First-principles data

crystal, space group, system, theory, frequency below which heat is carried in 100 nm grains (50%) [cm-1], frequency below which heat is carried in 100 nm grains (90%) [cm-1]
PdInTaO₆, "P4₂nm, no. 102", at 300 K, DFT-r2SCAN, 91, 210